Simulation summary

Within r2SCAN, NiIr₃B₃ (R3̄, no. 148) is found to have a Drude plasma energy ħΩ_p of 2.17 eV, a Fermi velocity vF (rms) of 2.18 ×10⁵ m/s, a resistivity–mean free path product (ρλ) of 27.6 ×10⁻¹⁶ Ω m², a ħω_p,min of 2.10 eV, a largest intraband plasma frequency of 2.20 eV and a ρ × λ (best axis) of 26.8 ×10⁻¹⁶ Ω m².
LiPd₂Sn (Fm3̄m, no. 225) was studied in r2SCAN, where its Drude plasma energy ħΩ_p equals 7.62 eV, its Fermi velocity vF (rms) equals 9.65 ×10⁵ m/s and its resistivity–mean free path product (ρλ) equals 8.29 ×10⁻¹⁶ Ω m².
CaPtGeSi₂ (I4mm, no. 107) was studied in r2SCAN, where its Drude plasma energy ħΩ_p equals 4.48 eV, its Fermi velocity vF (rms) equals 7.16 ×10⁵ m/s, its resistivity–mean free path product (ρλ) equals 18.7 ×10⁻¹⁶ Ω m², its ħω_p,min equals 4.03 eV, its largest intraband plasma frequency equals 4.69 eV and its ρ × λ (best axis) equals 18.1 ×10⁻¹⁶ Ω m².
Within r2SCAN, ScV₅Ru₆ (Cmmm, no. 65) is found to have a Drude plasma energy ħΩ_p of 3.67 eV, a Fermi velocity vF (rms) of 3.45 ×10⁵ m/s, a resistivity–mean free path product (ρλ) of 14.6 ×10⁻¹⁶ Ω m², a ħω_p,min of 3.41 eV, a largest intraband plasma frequency of 3.99 eV and a ρ × λ (best axis) of 12.0 ×10⁻¹⁶ Ω m².
Within r2SCAN, CaIrO3 (R-3) is found to have a Drude plasma energy ħΩ_p of 0.49 eV, a Fermi velocity vF (rms) of 1.50 ×10⁵ m/s, a resistivity–mean free path product (ρλ) of 315 ×10⁻¹⁶ Ω m², a ħω_p,min of 0.10 eV, a largest intraband plasma frequency of 0.60 eV and a ρ × λ (best axis) of 213 ×10⁻¹⁶ Ω m².
La₄Ir (I4₁/amd, no. 141) was studied in r2SCAN, where its Drude plasma energy ħΩ_p equals 2.47 eV, its Fermi velocity vF (rms) equals 2.97 ×10⁵ m/s, its resistivity–mean free path product (ρλ) equals 25.8 ×10⁻¹⁶ Ω m², its ħω_p,min equals 2.43 eV, its largest intraband plasma frequency equals 2.55 eV and its ρ × λ (best axis) equals 24.3 ×10⁻¹⁶ Ω m².
Ni₆GeB₂ (Immm, no. 71) was studied in r2SCAN, where its Drude plasma energy ħΩ_p equals 2.94 eV, its Fermi velocity vF (rms) equals 2.35 ×10⁵ m/s, its resistivity–mean free path product (ρλ) equals 15.0 ×10⁻¹⁶ Ω m², its ħω_p,min equals 2.81 eV, its largest intraband plasma frequency equals 3.05 eV and its ρ × λ (best axis) equals 14.3 ×10⁻¹⁶ Ω m².
Within r2SCAN+rVV10, Ag₂TeSe₂ (C2/m, no. 12) is found to have a Drude plasma energy ħΩ_p of 3.17 eV, a Fermi velocity vF (rms) of 6.61 ×10⁵ m/s, a resistivity–mean free path product (ρλ) of 34.3 ×10⁻¹⁶ Ω m², a ħω_p,min of 1.92 eV, a largest intraband plasma frequency of 3.84 eV and a ρ × λ (best axis) of 25.7 ×10⁻¹⁶ Ω m².
Within r2SCAN+U, PbFe₂PaO₈ (I4̄m2, no. 119) is found to have a Drude plasma energy ħΩ_p of 2.05 eV, a Fermi velocity vF (rms) of 2.37 ×10⁵ m/s, a resistivity–mean free path product (ρλ) of 30.9 ×10⁻¹⁶ Ω m², a ħω_p,min of 0.95 eV, a largest intraband plasma frequency of 2.42 eV and a ρ × λ (best axis) of 22.9 ×10⁻¹⁶ Ω m².
Li₂AuIn (F4̄3m, no. 216) was studied in r2SCAN, where its Drude plasma energy ħΩ_p equals 7.60 eV, its Fermi velocity vF (rms) equals 11.3 ×10⁵ m/s and its resistivity–mean free path product (ρλ) equals 9.82 ×10⁻¹⁶ Ω m².
Ta₃Fe₂Ru (P4/mmm, no. 123) was studied in r2SCAN, where its Drude plasma energy ħΩ_p equals 4.24 eV, its Fermi velocity vF (rms) equals 4.24 ×10⁵ m/s, its resistivity–mean free path product (ρλ) equals 12.6 ×10⁻¹⁶ Ω m², its ħω_p,min equals 3.07 eV, its largest intraband plasma frequency equals 4.72 eV and its ρ × λ (best axis) equals 10.1 ×10⁻¹⁶ Ω m².
LaCoHf₂N₄ (Cmcm, no. 63) was studied in r2SCAN, where its Drude plasma energy ħΩ_p equals 2.20 eV, its Fermi velocity vF (rms) equals 3.20 ×10⁵ m/s, its resistivity–mean free path product (ρλ) equals 34.7 ×10⁻¹⁶ Ω m², its ħω_p,min equals 1.92 eV, its largest intraband plasma frequency equals 2.51 eV and its ρ × λ (best axis) equals 26.2 ×10⁻¹⁶ Ω m².
LaPd2Zn2 (I4/mmm) was studied in r2SCAN, where its Drude plasma energy ħΩ_p equals 5.36 eV, its Fermi velocity vF (rms) equals 6.91 ×10⁵ m/s, its resistivity–mean free path product (ρλ) equals 12.3 ×10⁻¹⁶ Ω m², its ħω_p,min equals 4.49 eV, its largest intraband plasma frequency equals 5.75 eV and its ρ × λ (best axis) equals 10.7 ×10⁻¹⁶ Ω m².
La₆Ag₂Au (P3̄m1, no. 164) was studied in r2SCAN, where its Drude plasma energy ħΩ_p equals 3.16 eV, its Fermi velocity vF (rms) equals 3.49 ×10⁵ m/s, its resistivity–mean free path product (ρλ) equals 18.4 ×10⁻¹⁶ Ω m², its ħω_p,min equals 3.02 eV, its largest intraband plasma frequency equals 3.23 eV and its ρ × λ (best axis) equals 17.2 ×10⁻¹⁶ Ω m².
Within r2SCAN, Ti₃MnIr₄ (P4/mmm, no. 123) is found to have a Drude plasma energy ħΩ_p of 3.93 eV, a Fermi velocity vF (rms) of 3.58 ×10⁵ m/s, a resistivity–mean free path product (ρλ) of 12.2 ×10⁻¹⁶ Ω m², a ħω_p,min of 2.96 eV, a largest intraband plasma frequency of 4.34 eV and a ρ × λ (best axis) of 10.1 ×10⁻¹⁶ Ω m².
Within r2SCAN, ThScZn₂Ga₂ (P3̄m1, no. 164) is found to have a Drude plasma energy ħΩ_p of 3.55 eV, a Fermi velocity vF (rms) of 4.60 ×10⁵ m/s, a resistivity–mean free path product (ρλ) of 19.1 ×10⁻¹⁶ Ω m², a ħω_p,min of 2.98 eV, a largest intraband plasma frequency of 3.80 eV and a ρ × λ (best axis) of 17.2 ×10⁻¹⁶ Ω m².
Rh₄Ir₅Pt (C2/m, no. 12) was studied in r2SCAN, where its Drude plasma energy ħΩ_p equals 7.47 eV, its Fermi velocity vF (rms) equals 5.36 ×10⁵ m/s, its resistivity–mean free path product (ρλ) equals 5.07 ×10⁻¹⁶ Ω m², its ħω_p,min equals 6.69 eV, its largest intraband plasma frequency equals 8.26 eV and its ρ × λ (best axis) equals 4.11 ×10⁻¹⁶ Ω m².
LaTa₂Ir₂ (I4/mmm, no. 139) was studied in r2SCAN, where its Drude plasma energy ħΩ_p equals 4.53 eV, its Fermi velocity vF (rms) equals 5.09 ×10⁵ m/s, its resistivity–mean free path product (ρλ) equals 13.0 ×10⁻¹⁶ Ω m², its ħω_p,min equals 3.56 eV, its largest intraband plasma frequency equals 4.94 eV and its ρ × λ (best axis) equals 10.9 ×10⁻¹⁶ Ω m².
Eu(OH)₂·H₂O (P2₁/m, no. 11) was studied in r2SCAN, where its Drude plasma energy ħΩ_p equals 0.58 eV, its Fermi velocity vF (rms) equals 1.20 ×10⁵ m/s, its resistivity–mean free path product (ρλ) equals 357 ×10⁻¹⁶ Ω m², its ħω_p,min equals 0.57 eV, its largest intraband plasma frequency equals 0.59 eV and its ρ × λ (best axis) equals 322 ×10⁻¹⁶ Ω m².
MnRh5 (Amm2) was studied in r2SCAN, where its Drude plasma energy ħΩ_p equals 4.15 eV, its Fermi velocity vF (rms) equals 2.57 ×10⁵ m/s, its resistivity–mean free path product (ρλ) equals 8.02 ×10⁻¹⁶ Ω m², its ħω_p,min equals 3.28 eV, its largest intraband plasma frequency equals 4.72 eV and its ρ × λ (best axis) equals 6.67 ×10⁻¹⁶ Ω m².
V₂Ni₃ (Cmcm, no. 63) was studied in r2SCAN, where its Drude plasma energy ħΩ_p equals 2.32 eV, its Fermi velocity vF (rms) equals 1.84 ×10⁵ m/s, its resistivity–mean free path product (ρλ) equals 18.4 ×10⁻¹⁶ Ω m², its ħω_p,min equals 1.50 eV, its largest intraband plasma frequency equals 2.82 eV and its ρ × λ (best axis) equals 12.3 ×10⁻¹⁶ Ω m².
Bi2NiUO8 (Cmmm) was studied in r2SCAN+U, where its Drude plasma energy ħΩ_p equals 1.15 eV, its Fermi velocity vF (rms) equals 2.10 ×10⁵ m/s, its resistivity–mean free path product (ρλ) equals 91.6 ×10⁻¹⁶ Ω m², its ħω_p,min equals 0.69 eV, its largest intraband plasma frequency equals 1.61 eV and its ρ × λ (best axis) equals 62.2 ×10⁻¹⁶ Ω m².
LaPd₈Au₄ (I4/mmm, no. 139) was studied in r2SCAN, where its Drude plasma energy ħΩ_p equals 3.51 eV, its Fermi velocity vF (rms) equals 4.04 ×10⁵ m/s, its resistivity–mean free path product (ρλ) equals 18.2 ×10⁻¹⁶ Ω m², its ħω_p,min equals 3.29 eV, its largest intraband plasma frequency equals 3.92 eV and its ρ × λ (best axis) equals 15.3 ×10⁻¹⁶ Ω m².
Within r2SCAN, Y2PdAu3Al4 (P-4m2) is found to have a Drude plasma energy ħΩ_p of 5.06 eV, a Fermi velocity vF (rms) of 6.51 ×10⁵ m/s, a resistivity–mean free path product (ρλ) of 12.9 ×10⁻¹⁶ Ω m², a ħω_p,min of 3.73 eV, a largest intraband plasma frequency of 5.61 eV and a ρ × λ (best axis) of 10.5 ×10⁻¹⁶ Ω m².